DFT results

r²SCAN predicts that V2RuN (R3m) has a unit cell volume (hexagonal axes, 12 atoms) of 133.3 Å³ and a volume per atom of 11.11 Å³. HSE predicts that Na3TaTe4 (R3m) has a unit cell volume (hexagonal axes) of 780.0 Å³, a number of atoms in the cell of 24 and a volume per atom of 32.50 Å³. GGA-PBEsol predicts that Cu2CdGeSe3Te (Cm) has a unit cell volume (Z = 2) of 382.2 Å³. MACE-MPA-0 (machine-learned potential) gives TaTiIr6 (P-6m2) a unit cell volume (Z = 1) of 118.3 Å³ and a volume per atom of 14.79 Å³. Stillinger-Weber (force field) gives Cd2SeS (Cm) a unit cell volume of 629.3 Å³ and a number of formula units Z of 6. r2SCAN+rVV10 predicts that Ba3SrBi2O (Immm) has a unit cell volume of 494.4 Å³, a number of formula units Z of 2 and a volume per atom of 35.31 Å³. LAK predicts that In4AlAs5 (R3m) has a unit cell volume (hexagonal axes) of 859.2 Å³, a number of formula units Z of 3 and a volume per atom of 28.64 Å³. PBEsol0 predicts that calcium orthogermanate (Fddd) has a unit cell volume (56 atoms) of 761.7 Å³ and a volume per atom of 13.60 Å³. PET-OMAD-S (machine-learned potential) predicts that CuAgCdGeTe4 (I-4) has a unit cell volume (16 atoms) of 475.0 Å³. SevenNet-l3i5 (machine-learned potential) predicts that GdAuAl4Ge2 (R-3m) has a unit cell volume (hexagonal axes) of 488.5 Å³, a number of atoms in the cell of 24 and a volume per atom of 20.35 Å³. SOGGA gives In2Ga2AsSb2P (Pm) a unit cell volume of 217.3 Å³, a number of formula units Z of 1 and a volume per atom of 27.16 Å³. AM05 gives alpha-beryllia a unit cell volume (4 atoms) of 27.64 Å³ and a volume per atom of 6.910 Å³.